With RPA@r2SCAN, we obtain for NbW (Fd-3m) an E − E(Cmmm) of -31.55 meV atom⁻¹.